First-principles data

r2SCAN+U run on As1 F3 Fe2 [P1̄, #2] finished: formation energy = -1.61 eV/atom
DFT (r2SCAN) run on Ac1 Au1 [Cmcm, #63] finished: formation energy = -0.90 eV/atom
r2SCAN+rVV10 run on Ge2 N3 Na1 [Cmc2₁, #36] finished: formation energy = -0.40 eV/atom
DFT (r2SCAN) run on C4 Cr1 Sc2 Ti1 [Immm, #71] finished: formation energy = -0.53 eV/atom
DFT (r2SCAN) run on Li2 O6 Ta1 V1 [R3, #146] finished: formation energy = -2.69 eV/atom
DFT (r2SCAN) run on ordered NiGe₀.₁₂₅Si₀.₈₇₅ [Pm, #6] (remark: doubtful: it includes the strain energy of another functional's geometry) finished: formation energy = -0.44 eV/atom
DFT (r2SCAN) run on CaPd5Ge3 [Cmcm] finished: formation energy = -0.58 eV/atom
DFT (PBEsol) run on Ni1 S4 V2 [Fd3̄m, #227] finished: formation energy = -0.87 eV/atom
DFT (r2SCAN) run on MgTiV2N4 [P-3m1] finished: formation energy = -1.39 eV/atom
DFT-LDA run on B6 Hf2 V1 [R3̄m, #166] finished: formation energy = -0.93 eV/atom
DFT (r2SCAN) run on B3 Lu1 O6 [C2, #5] finished: formation energy = -2.91 eV/atom
DFT (r2SCAN) run on Cr3MnB2 [Fmm2] finished: formation energy = -0.23 eV/atom
optB86b-vdW run on B1 In1 O2 [P2₁, #4] finished: formation energy = -1.85 eV/atom
DFT (r2SCAN) run on Cu1 La2 Rb1 S2 Te2 [Cmcm, #63] finished: formation energy = -1.72 eV/atom
r2SCAN+rVV10 run on ordered Na₀.₅Li₀.₅Cl [Pmc2₁, #26] finished: formation energy = -2.06 eV/atom
DFT (r2SCAN) run on Ba2 Ce1 F8 [I4/mmm, #139] finished: formation energy = -4.10 eV/atom
LAK run on Bi1 Na1 Te2 [R3̄m, #166] (remark: doubtful: it includes the strain energy of another functional's geometry) finished: formation energy = -0.51 eV/atom
DFT (r2SCAN) run on Al1 O7 Ta1 W1 [R3m, #160] finished: formation energy = -2.79 eV/atom
r2SCAN+rVV10 run on Sb2 Sr1 Zn1 [P2₁/m, #11] finished: formation energy = -0.69 eV/atom
DFT (r2SCAN) run on Cs2AgYCl6 [Fm-3m] finished: formation energy = -2.17 eV/atom
r2SCAN+rVV10 run on Fe3 Te3 Tl1 [P6₃/m, #176], spin polarization neglected finished: formation energy = 0.21 eV/atom
r2SCAN+rVV10 run on Bi1 I1 O5 Th2 [P4/nmm, #129] finished: formation energy = -3.19 eV/atom
r2SCAN+rVV10 run on Cs2 Cu4 O3 [C2/m, #12] finished: formation energy = -0.85 eV/atom
r2SCAN+rVV10 run on Cu1 Nb1 Ti2 [P4/nmm, #129] finished: formation energy = -0.02 eV/atom